{"formula": "Co3Ta2S8", "sg": "Pbam, no. 55", "xc": "DFT-r2SCAN", "log-log slope of magnetic moment versus volume": 0.62, "modulus of hydrostatic compression [GPa]": 31.6}
{"formula": "Fe2Co2NiIrGa2", "sg": "P-4m2, no. 115", "xc": "DFT-r2SCAN", "log-log slope of magnetic moment versus volume": 0.45, "modulus of hydrostatic compression [GPa]": 198}
{"formula": "NiRh2Pt5", "sg": "Fmmm", "xc": "DFT-r2SCAN", "log-log slope of magnetic moment versus volume": 2.42, "modulus of hydrostatic compression [GPa]": 241}
{"formula": "Fe5Al2Si", "sg": "I4/mmm, no. 139", "xc": "DFT-r2SCAN", "log-log slope of magnetic moment versus volume": 1.28}
{"formula": "VMoFe2", "sg": "P4/mmm, no. 123", "xc": "DFT-r2SCAN", "log-log slope of magnetic moment versus volume": 1.86, "modulus of hydrostatic compression [GPa]": 167}
{"formula": "SrCu7O12", "sg": "Im-3, no. 204", "xc": "DFT-r2SCAN", "log-log slope of magnetic moment versus volume": 1.41, "modulus of hydrostatic compression [GPa]": 192}
{"formula": "Fe9Co7", "sg": "Pm-3m, no. 221", "xc": "DFT-r2SCAN", "log-log slope of magnetic moment versus volume": 0.33, "modulus of hydrostatic compression [GPa]": 203}
{"formula": "LaY2Mg2", "sg": "Cmcm, no. 63", "xc": "DFT-r2SCAN", "log-log slope of magnetic moment versus volume": 9.76, "modulus of hydrostatic compression [GPa]": 36.4}
{"formula": "Pd2F5", "sg": "C2/c", "xc": "DFT-r2SCAN", "log-log slope of magnetic moment versus volume": -0.21, "modulus of hydrostatic compression [GPa]": 63.3}
{"formula": "LaYMn2Si2", "sg": "P4mm, no. 99", "xc": "DFT-r2SCAN", "log-log slope of magnetic moment versus volume": 0.53, "modulus of hydrostatic compression [GPa]": 73.1}
{"formula": "ordered Mn2Ga0.5Al0.5", "sg": "P-1, no. 2", "xc": "DFT-r2SCAN", "log-log slope of magnetic moment versus volume": 0.77, "modulus of hydrostatic compression [GPa]": 83.7}
{"formula": "CoNi2Zn3", "sg": "Cmmm, no. 65", "xc": "DFT-r2SCAN", "log-log slope of magnetic moment versus volume": 0.91, "modulus of hydrostatic compression [GPa]": 156}
{"formula": "Co7P4", "sg": "P-6m2, no. 187", "xc": "DFT-r2SCAN", "log-log slope of magnetic moment versus volume": 2.27, "modulus of hydrostatic compression [GPa]": 222}
{"formula": "KTiCl3", "sg": "P1, no. 1", "xc": "r2SCAN+U+rVV10", "log-log slope of magnetic moment versus volume": 0.11, "modulus of hydrostatic compression [GPa]": 16.5}
{"formula": "Sc2Zr", "sg": "C2/c, no. 15", "xc": "DFT-r2SCAN", "log-log slope of magnetic moment versus volume": 8.53, "modulus of hydrostatic compression [GPa]": 65.6}
{"formula": "Fe3Si4", "sg": "C2/m, no. 12", "xc": "DFT-r2SCAN", "log-log slope of magnetic moment versus volume": 1.42, "modulus of hydrostatic compression [GPa]": 141}
{"formula": "TiCoCuGa", "sg": "F-43m, no. 216", "xc": "DFT-r2SCAN", "log-log slope of magnetic moment versus volume": 1.51, "modulus of hydrostatic compression [GPa]": 156}
{"formula": "V3W3Al2", "sg": "Pmm2", "xc": "DFT-r2SCAN", "log-log slope of magnetic moment versus volume": 4.91, "modulus of hydrostatic compression [GPa]": 218}
{"formula": "Sr5Ga2Bi", "sg": "I4/mcm", "xc": "DFT-r2SCAN", "log-log slope of magnetic moment versus volume": -0.12, "modulus of hydrostatic compression [GPa]": 27.2}
{"formula": "ScTiIn", "sg": "Cmcm, no. 63", "xc": "DFT-r2SCAN", "log-log slope of magnetic moment versus volume": 1.23, "modulus of hydrostatic compression [GPa]": 80.2}
{"formula": "Ni4Fe4PdS8", "sg": "F-43m, no. 216", "xc": "DFT-r2SCAN", "log-log slope of magnetic moment versus volume": 0.92, "modulus of hydrostatic compression [GPa]": 81.2}
{"formula": "Sc2ZrRu3Si3", "sg": "Amm2, no. 38", "xc": "DFT-r2SCAN", "log-log slope of magnetic moment versus volume": 4.99, "modulus of hydrostatic compression [GPa]": 176}
{"formula": "Ti2Fe2RhPtAl2", "sg": "P-4m2, no. 115", "xc": "DFT-r2SCAN", "log-log slope of magnetic moment versus volume": 4.49, "modulus of hydrostatic compression [GPa]": 174}
{"formula": "La2MnAu3Ge4", "sg": "P-4m2", "xc": "DFT-r2SCAN", "log-log slope of magnetic moment versus volume": 0.30, "modulus of hydrostatic compression [GPa]": 98.3}
{"formula": "Hf4CoAu", "sg": "P4/mmm, no. 123", "xc": "DFT-r2SCAN", "log-log slope of magnetic moment versus volume": 1.76, "modulus of hydrostatic compression [GPa]": 136}
{"formula": "Ti5MoPt2", "sg": "I4/mmm, no. 139", "xc": "DFT-r2SCAN", "log-log slope of magnetic moment versus volume": 2.30, "modulus of hydrostatic compression [GPa]": 171}
{"formula": "MoCr2PtN", "sg": "P4/mmm, no. 123", "xc": "DFT-r2SCAN", "log-log slope of magnetic moment versus volume": 1.31, "modulus of hydrostatic compression [GPa]": 219}
{"formula": "La2MnPd3As4", "sg": "P-4m2, no. 115", "xc": "DFT-r2SCAN", "log-log slope of magnetic moment versus volume": 0.47}
{"formula": "MnNiPtGa", "sg": "F-43m, no. 216", "xc": "DFT-r2SCAN", "log-log slope of magnetic moment versus volume": 0.53, "modulus of hydrostatic compression [GPa]": 174}
{"formula": "FePd6Bi", "sg": "P4/mmm, no. 123", "xc": "DFT-r2SCAN", "log-log slope of magnetic moment versus volume": 0.18, "modulus of hydrostatic compression [GPa]": 159}
{"formula": "VFe3Si2", "sg": "P-3m1, no. 164", "xc": "DFT-r2SCAN", "log-log slope of magnetic moment versus volume": 4.11, "modulus of hydrostatic compression [GPa]": 239}
{"formula": "Ca3Cr3N5", "sg": "P-1", "xc": "DFT-r2SCAN", "log-log slope of magnetic moment versus volume": 1.11, "modulus of hydrostatic compression [GPa]": 111}